Crystal  Symmetry  Method  Result
Ca3BN2I3  R32  r²SCAN+SOC  spin splitting of the valence band 31 meV; conduction-band spin splitting 0.00 meV
Cs2Li2HfPo4  C222  r²SCAN+SOC  spin splitting of the valence band 17 meV; valence-band spin-splitting coefficient α 0.29 eV Å; conduction-band spin splitting 13 meV; linear spin-splitting coefficient of the conduction band 0.27 eV Å
CaBiO3  R3  r²SCAN+SOC  spin splitting of the valence band 6 meV; conduction-band spin splitting 13 meV; linear spin-splitting coefficient of the conduction band 0.19 eV Å
FrLiF2 (francium lithium fluoride)  C2/c  r²SCAN+SOC  spin splitting of the valence band 0.00 meV; valence-band spin-splitting coefficient α 0.00 eV Å; conduction-band spin splitting 0.00 meV; linear spin-splitting coefficient of the conduction band 0.00 eV Å
Ta2O5 (tantalum oxide)  C2/m  r²SCAN+SOC  spin splitting of the valence band 0.00 meV; valence-band spin-splitting coefficient α 0.00 eV Å; conduction-band spin splitting 0.00 meV; linear spin-splitting coefficient of the conduction band 0.00 eV Å
monoclinic Ga2S3  Cc  r²SCAN+SOC  spin splitting of the valence band 0.00 meV; valence-band spin-splitting coefficient α 0.05 eV Å; conduction-band spin splitting 0.00 meV
NaMgRhF6 (sodium magnesium rhodium fluoride)  P-31c  r²SCAN+SOC  spin splitting of the valence band 0.00 meV; valence-band spin-splitting coefficient α 0.00 eV Å; conduction-band spin splitting 0.00 meV; linear spin-splitting coefficient of the conduction band 0.00 eV Å
skutterudite Co2Ge3S3  -  r²SCAN+SOC  spin splitting of the valence band 0.00 meV; valence-band spin-splitting coefficient α 0.00 eV Å; conduction-band spin splitting 0.00 meV; linear spin-splitting coefficient of the conduction band 0.00 eV Å
CaNb2F12 (calcium niobium fluoride)  C2  r²SCAN+SOC  spin splitting of the valence band 5 meV; conduction-band spin splitting 0.00 meV
Cu2AlBS4  I-4  r²SCAN+SOC  spin splitting of the valence band 2 meV; valence-band spin-splitting coefficient α 0.07 eV Å; conduction-band spin splitting 0.00 meV
chalcopyrite CaGeN2  -  r²SCAN+SOC  spin splitting of the valence band 0.00 meV; conduction-band spin splitting 0.00 meV
Na5Al3F14 (sodium aluminum fluoride)  P4/mnc  r²SCAN+SOC  spin splitting of the valence band 0.00 meV; valence-band spin-splitting coefficient α 0.00 eV Å; conduction-band spin splitting 0.00 meV; linear spin-splitting coefficient of the conduction band 0.00 eV Å
Na6BeS4 (sodium beryllium sulfide)  P63mc  r²SCAN+SOC  spin splitting of the valence band 0.00 meV; conduction-band spin splitting 0.00 meV
Mg2[B2O4(OH)](OH)  P21/c  r²SCAN+SOC  spin splitting of the valence band 0.00 meV; valence-band spin-splitting coefficient α 0.00 eV Å; conduction-band spin splitting 0.00 meV; linear spin-splitting coefficient of the conduction band 0.00 eV Å
Tl2U3O8(TeO3)2  P-1  r²SCAN+SOC  spin splitting of the valence band 0.00 meV; valence-band spin-splitting coefficient α 0.00 eV Å; conduction-band spin splitting 0.00 meV; linear spin-splitting coefficient of the conduction band 0.00 eV Å
PO2F  P212121  r²SCAN+SOC  spin splitting of the valence band 0.00 meV; conduction-band spin splitting 0.00 meV
Bi5O7F  P-1  r²SCAN+SOC  spin splitting of the valence band 0.00 meV; valence-band spin-splitting coefficient α 0.00 eV Å; conduction-band spin splitting 0.00 meV; linear spin-splitting coefficient of the conduction band 0.00 eV Å
NaIn(TeO3)2  Pbca  r²SCAN+SOC  spin splitting of the valence band 0.00 meV; valence-band spin-splitting coefficient α 0.00 eV Å; conduction-band spin splitting 0.00 meV; linear spin-splitting coefficient of the conduction band 0.00 eV Å
C7H10N6O8  C2/c  r²SCAN+SOC  spin splitting of the valence band 0.00 meV; valence-band spin-splitting coefficient α 0.00 eV Å; conduction-band spin splitting 0.00 meV; linear spin-splitting coefficient of the conduction band 0.00 eV Å
KLiThTe3  Cmcm  r²SCAN+SOC  spin splitting of the valence band 0.00 meV; valence-band spin-splitting coefficient α 0.00 eV Å; conduction-band spin splitting 0.00 meV; linear spin-splitting coefficient of the conduction band 0.00 eV Å
BiAsN  C2/m  r²SCAN+SOC  spin splitting of the valence band 0.00 meV; valence-band spin-splitting coefficient α 0.00 eV Å; conduction-band spin splitting 0.00 meV; linear spin-splitting coefficient of the conduction band 0.00 eV Å
Cs2H3AsSeO8  P-1  r²SCAN+SOC  spin splitting of the valence band 0.00 meV; valence-band spin-splitting coefficient α 0.00 eV Å; conduction-band spin splitting 0.00 meV; linear spin-splitting coefficient of the conduction band 0.00 eV Å
Pb2(BO3)F  P63/m  r²SCAN+SOC  spin splitting of the valence band 0.00 meV; valence-band spin-splitting coefficient α 0.00 eV Å; conduction-band spin splitting 0.00 meV; linear spin-splitting coefficient of the conduction band 0.00 eV Å
LuTaO4 (lutetium tantalum oxide)  I41/a  r²SCAN+SOC  spin splitting of the valence band 0.00 meV; valence-band spin-splitting coefficient α 0.00 eV Å; conduction-band spin splitting 0.00 meV; linear spin-splitting coefficient of the conduction band 0.00 eV Å
FrCu3O2 (francium copper oxide)  P-3m1  r²SCAN+SOC  spin splitting of the valence band 0.00 meV; valence-band spin-splitting coefficient α 0.00 eV Å; conduction-band spin splitting 0.00 meV; linear spin-splitting coefficient of the conduction band 0.00 eV Å
C5H5O4Cl  P-1  r²SCAN+SOC  spin splitting of the valence band 0.00 meV; valence-band spin-splitting coefficient α 0.00 eV Å; conduction-band spin splitting 0.00 meV; linear spin-splitting coefficient of the conduction band 0.00 eV Å
BaBiO(AsO4)  C2/m  r²SCAN+SOC  spin splitting of the valence band 0.00 meV; valence-band spin-splitting coefficient α 0.00 eV Å; conduction-band spin splitting 0.00 meV; linear spin-splitting coefficient of the conduction band 0.00 eV Å
C13H10NO2P  C2  r²SCAN+SOC  spin splitting of the valence band 0.00 meV; conduction-band spin splitting 0.00 meV
Cs2LiScCl6 (cesium lithium scandium chloride)  Fm-3m  r²SCAN+SOC  spin splitting of the valence band 0.00 meV; valence-band spin-splitting coefficient α 0.00 eV Å; conduction-band split-off energy 0.017 eV; conduction-band spin splitting 0.00 meV; linear spin-splitting coefficient of the conduction band 0.00 eV Å
Cd3SeS2  Fdd2  r²SCAN+SOC  spin splitting of the valence band 0.00 meV; conduction-band spin splitting 0.00 meV
Ca4PI5  C2/m  r²SCAN+SOC  spin splitting of the valence band 0.00 meV; valence-band spin-splitting coefficient α 0.00 eV Å; conduction-band spin splitting 0.00 meV; linear spin-splitting coefficient of the conduction band 0.00 eV Å
NaZnPO4  I-4  r²SCAN+SOC  spin splitting of the valence band 0.00 meV; conduction-band spin splitting 0.00 meV